{"formula": "RbSn₃SbTe₅", "sg": "Cm, #8", "xc": "r2SCAN", "unit cell volume (Z = 2) [Å³]": 725.2}
{"formula": "PdCo₂Si₆", "sg": "P3̄m1, #164", "xc": "MACE-MPA-0 (machine-learned potential)", "unit cell volume [Å³]": 126.0, "number of formula units Z": 1, "volume per atom [Å³]": 14.00}
{"formula": "InAl₂P₂N", "sg": "P3m1, #156", "xc": "PET-OMAD-S (machine-learned potential)", "unit-cell volume [Å³]": 111.4, "number of atoms in the cell": 6}
{"formula": "β-WB", "sg": "Cmcm, #63", "xc": "PBEsol", "unit cell volume [Å³]": 82.08, "number of atoms in the cell": 8, "volume per atom [Å³]": 10.26}
{"formula": "Ga2TaTe5", "sg": "P-1", "xc": "r2SCAN+rVV10", "unit-cell volume [Å³]": 2001, "number of formula units Z": 8}
{"formula": "ScAsS₂", "sg": "C2/c, #15", "xc": "PBEsol", "unit cell volume [Å³]": 339.1, "number of atoms in the cell": 16}
{"formula": "SnSi₄O₉", "sg": "C2, #5", "xc": "HSE06", "unit cell volume (Z = 2) [Å³]": 312.4, "volume per atom [Å³]": 11.16}
{"formula": "Sr₂MgZn", "sg": "P4/mmm, #123", "xc": "PET-OMat-S (machine-learned potential)", "volume of the unit cell [Å³]": 132.5, "number of formula units Z": 1}
{"formula": "SmFe₂H₆", "sg": "R3m, #160", "xc": "r2SCAN", "unit cell volume (hexagonal axes, Z = 6) [Å³]": 414.7}
{"formula": "In₄NAs₂Sb", "sg": "I4̄, #82", "xc": "SevenNet-l3i5+D3(BJ) (machine-learned potential)", "cell volume V [Å³]": 409.1, "number of atoms in the cell": 16}
{"formula": "BeAg₂SnTe₄", "sg": "I4̄, #82", "xc": "HISS+SOC", "unit cell volume [Å³]": 480.9, "number of atoms in the cell": 16, "volume per atom [Å³]": 30.06}
{"formula": "Sr₂Na₄SeS₃", "sg": "Cm, #8", "xc": "r2SCAN", "unit-cell volume [Å³]": 506.6, "number of formula units Z": 2}
{"formula": "Bi₂Sb₂S₃Te₃", "sg": "Cm, #8", "xc": "optB88-vdW", "unit cell volume (20 atoms) [Å³]": 623.5}
{"formula": "C₆Br₄S₄", "sg": "P2₁/c, #14", "xc": "HSE06+D3(BJ)", "cell volume (Z = 2) [Å³]": 600.2}
{"formula": "Li₂BaTa₂O₇", "sg": "I4/mmm, #139", "xc": "PBEsol", "cell volume (24 atoms) [Å³]": 287.9, "volume per atom [Å³]": 12.00}
{"formula": "Nb₃ZnIn₂", "sg": "P4/mmm, #123", "xc": "PBEsol", "cell volume V [Å³]": 106.6, "number of formula units Z": 1}